At the HSE06 hybrid DFT level, NpGd<sub>6</sub>O<sub>12</sub> [R-3, #148] shows a calculated band gap of 3.7 eV. At the HSE06 hybrid DFT level, Ir on Si's site in amorphous SiO2 (remark: this method failed its lab check; a learned potential made the glass; HSE06 spreads holes too much in silica) shows a standard deviation over sites of the transition level above valence band (+1/0) of 0.34 eV, a standard deviation over sites of the transition level above valence band (0/-1) of 0.07 eV and a standard deviation over sites of the transition level above valence band (-1/-2) of 0.36 eV. According to r2SCAN+U, InFe<sub>2</sub>O<sub>4</sub> [Cm, #8] has a nearest neighbours (Fe–O) of 2.03 Å and a nearest neighbours (In–O) of 2.05 Å. At the r2SCAN with HSE06 band edges level, an aluminum dopant on a titanium site (AlTi) in TiBaF<sub>6</sub> [R-3m, #166] (remark: further charges may be stable) shows a zero phonon line (electron capture at charge 0) of 3.91 eV, a relaxation energy (electron capture at charge 0) of 2.49 eV, a mean phonon energy (electron capture at charge 0) of 56 meV, a lower bound on the Huang Rhys factor (electron capture at charge 0) of 44.2, a classical barrier to nonradiative capture (electron capture at charge 0) of 0.20 eV and an emission peak if radiative (electron capture at charge 0) of 1.42 eV. According to r2SCAN+rVV10, GaCs<sub>2</sub>Sb<sub>2</sub> [Pnma, #62] has a formation energy of -0.6 eV/atom. At the r2SCAN meta-GGA level, V<sub>2</sub>Bi<sub>4</sub>O<sub>11</sub> [P2<sub>1</sub>, #4] shows a mean Bader charge (Bi) of 1.99 e, a mean Bader charge (V) of 2.25 e and a mean Bader charge (O) of -1.13 e. According to PET-OMAD-S (machine-learned potential), AgCuPt<sub>3</sub>Ti [Pm, #6] has a volume of 15 Å³/atom. According to r2SCAN+rVV10, NdAuSb2 [P4/nmm] has a volume of 25 Å³/atom. According to TM, Al<sub>5</sub>Ga<sub>5</sub>CdO<sub>16</sub> [Cm, #8] has a calculated widest gap near the Fermi level of 2.699 eV and a calculated gap between filled and empty levels of 2.699 eV. At the rVV10 level, HfZrSe2Te2 [C2/m] (-1.6% biaxial strain in the (100) plane) shows a volume of 28 Å³/atom. According to DFT (PBEsol), Pd2AuSn [Fm-3m] has a formation energy of -0.4 eV/atom. At the r2SCAN meta-GGA level, GaAg<sub>2</sub>Mg<sub>2</sub> [C2/m, #12] shows a nearest neighbours (Ag–Ga) of 2.65 Å, a nearest neighbours (Mg–Ag) of 2.85 Å and a nearest neighbours (Mg–Ga) of 2.87 Å.